First-principles data

* C12H8AuN5O3 [C2], +1.5% (001) biaxial strain, out-of-plane dimension fixed: rVV10 energy relative to the unstrained cell 0.724 meV/atom, mean in-plane stress, positive in tension 0.610 GPa